Simulation summary

BEEF-vdW gives Co$_{6}$MgAs$_{4}$ in P$\bar{6}$m2 a unit-cell volume (11 atoms) of 144.0 Å³.
LDA predicts that dhcp aluminium has a unit-cell volume (4 atoms) of 63.65 Å³ and a volume per atom of 15.91 Å³.
PBE+U gives SrNiC2O6 in R-3m a unit-cell volume (hexagonal axes) of 354.9 Å³ and a number of atoms in the cell of 30.
r²SCAN+rVV10 gives yttrium palladium bismuthide in P4/nmm a unit-cell volume of 142.8 Å³, a number of atoms in the cell of 6 and a volume per atom of 23.80 Å³.
HSE06 predicts that SnAlBa in P$\bar{6}$m2 has a unit-cell volume of 96.93 Å³ and a number of atoms in the cell of 3.
LDA predicts that Sn$_{3}$CdO$_{4}$ in I4mm has a unit-cell volume (Z = 2) of 254.7 Å³.
HSEsol gives Sc24GeTe11S24 in Pmmm a unit-cell volume of 1455 Å³ and a number of atoms in the cell of 60.
r2SCAN gives MgB$_{12}$H$_{9}$ in C2/m a unit-cell volume of 806.1 Å³ and a number of formula units Z of 4.
revPBE gives zinc blende boron monophosphide in F$\bar{4}$3m a unit-cell volume (Z = 4) of 94.38 Å³ and a volume per atom of 11.80 Å³.
BLYP gives AlNb$_{2}$N in R$\bar{3}$m a unit-cell volume (hexagonal axes, 12 atoms) of 177.6 Å³.
HSE06 predicts that ZrK$_{4}$O$_{4}$ in P$\bar{4}$3m has a unit-cell volume of 181.1 Å³ and a number of atoms in the cell of 9.
PET-MAD-S 1.6+D3(BJ) (machine-learned potential) predicts that Cd3PBrI2 in Pm has a unit-cell volume (7 atoms) of 239.2 Å³.
HSE06 gives CdGe4Se5 in I4/mmm a unit-cell volume (Z = 2) of 447.1 Å³.
r2SCAN predicts that HfZr3O8 in P-4m2 has a unit-cell volume (12 atoms) of 134.6 Å³.
PBE predicts that Al$_{2}$In$_{2}$Sr in Imm2 has a unit-cell volume (10 atoms) of 260.1 Å³ and a volume per atom of 26.01 Å³.
PBE+U gives PtGdGe$_{2}$ in Immm a unit-cell volume (Z = 8) of 640.0 Å³.
r2SCAN predicts that PbSiO4 in I-4 has a unit-cell volume (12 atoms) of 214.8 Å³.
r2SCAN gives Mn3Rh in Pm-3m a unit-cell volume (4 atoms) of 45.30 Å³ and a volume per atom of 11.32 Å³.
PET-OMat-S (machine-learned potential) predicts that PtLaSiGe in Amm2 has a unit-cell volume of 329.9 Å³ and a number of formula units Z of 4.
LDA gives Sb$_{2}$S$_{2}$Se in R$\bar{3}$m a unit-cell volume (hexagonal axes, Z = 3) of 355.0 Å³.
HSE06 predicts that GaNb$_{4}$C$_{2}$P in P$\bar{6}$m2 has a unit-cell volume (8 atoms) of 111.1 Å³.
r²SCAN+D3(BJ) gives Zr$_{2}$Hf$_{3}$S$_{6}$Te$_{4}$ in Cm a unit-cell volume of 788.7 Å³ and a number of formula units Z of 2.
PET-MAD-S 1.6 (machine-learned potential) predicts that Pb4GaTaO8 in Cmmm has a unit-cell volume (Z = 2) of 400.9 Å³.
MACE-MPA-0 (machine-learned potential) predicts that GaInSc$_{3}$N$_{5}$ in Imm2 has a unit-cell volume of 228.9 Å³ and a number of formula units Z of 2.